According to r2SCAN, Li$_5$BS$_4$ (Pmmn, orthorhombic) has a formation energy relative to the convex hull of 50 meV atom⁻¹, a cohesive energy per atom of 3.82 eV/atom and a D$_{calc}$ of 1.79 g/cm3.
At the r2SCAN level, Sc3Zr2Al3 (Immm) shows a color coordinate L* of 80, a redness (a*) of 1, a b* coordinate in CIELAB colour space of 4 and a CIELAB chroma of 4.
At the HSE06 level, the LuBiO$_3$ (11-1) surface (C2/c, monoclinic) (top layer O, then BiO$_2$, from the bulk band edges) shows a surface EA of 3.15 eV.
According to DD-RSH-CAM, the antimony vacancy in GaAl$_4$Sb$_5$ (Imm2, orthorhombic) (site 2b, x/a = 0, y/b = 0.5, z/c = 0.75) (remark: further charges may be stable) has a (-1/-3) thermodynamic transition level above the valence band edge of 1.15 eV.
According to r2SCAN, cubic indium nitride has an elongation of the equilibrium crystal habit of 1, a degree of flatness of the equilibrium particle shape of 1, a Wulff area ratio A$_{hkl}$/A$_{total}$ for the dominant form of 100 %, an area-averaged γ of the equilibrium crystal shape (ECS) of 1.535 J m⁻², an energy of formation for a particle 5 nanometres in size of 0.112 eV/atom and a sphericity of the equilibrium crystal shape of 0.90.
According to r2SCAN+rVV10, ZnAl$_4$S$_7$ (Pmn2$_1$, orthorhombic) (at a temperature of 300 K) has a 50% thermal conductivity accumulation frequency at 100 nm grain size of 58 cm-1 and a 90% thermal conductivity accumulation frequency at 100 nm grain size of 199 cm-1.
According to r2SCAN, Cs$_3$CmF$_6$ (P2$_1$/c, monoclinic) has a formation energy relative to the convex hull of 18 meV atom⁻¹, a cohesive energy per atom of 4.55 eV/atom, a D$_{calc}$ of 5.08 g/cm3, a total magnetic moment of 7 μB per formula unit and an E$_{form}$ (SOC) of -3.428 eV/atom.
According to r2SCAN+U, ZnMnCr$_2$F$_8$ (C2/m, monoclinic) has a shear elastic modulus of 27.5 GPa, a Young's modulus E of 75.1 GPa, a Poisson's ratio σ of 0.37, a D$_{calc}$ of 4.13 g/cm3, a bulk modulus of elasticity of 91.3 GPa and a universal anisotropy of 3.4.